Computed values

We ran DFT (r2SCAN) on orthorhombic AgB₅S₈ (space group No. 44) and found that its net magnetic moment per f.u. is 0.00 Bohr magnetons. We ran HSEsol on tetragonal Zn₄CdSe₅ (space group No. 119) and found that its net magnetic moment per f.u. is 0.00 Bohr magnetons. We ran r2SCAN+rVV10 on tetragonal SnOHBr (space group No. 82) and found that its net magnetic moment per f.u. is 0.00 Bohr magnetons. We ran PBE+U on MnNi2V3O9 (space group Cmc21) (remark: another spin order may be lower) and found that its net magnetic moment per f.u. is 12.0 Bohr magnetons. We ran HSE06+D3 on orthorhombic As₂S₃ (space group No. 62) and found that its net magnetic moment per f.u. is 0.00 Bohr magnetons. We ran DFT (LDA) on tetragonal Au₂RuAg (space group No. 119) (remark: another spin order may be lower) and found that its net magnetic moment per f.u. is 1.14 Bohr magnetons. We ran DFT (r2SCAN) on monoclinic GaLa₂N₃ (space group No. 15) and found that its net magnetic moment per f.u. is 0.00 Bohr magnetons. We ran DFT (r2SCAN) on LiSc2Nb6O11 (space group P-3m1) and found that its net magnetic moment per f.u. is 0.00 Bohr magnetons.